First-principles data

| Crystal | Space group | System | Theory | κph [W/m-K] | Monoisotopic lattice thermal conductivity [W/m-K] | κL at 100 nm grain size [W/m-K] | Phononic thermal diffusivity [mm²/s] | Isochoric heat capacity Cv [MJ/(m³ K)] | Anharmonic phonon linewidth as a percentage of phonon frequency (weighted by heat capacity) |
|---|---|---|---|---|---|---|---|---|---|
| tetragonal NbSiO4 | No. 141 | at 600 K | DFT-r2SCAN | 10 | 10 | 7.6 | 2.9 | 3.39 | 2.3 |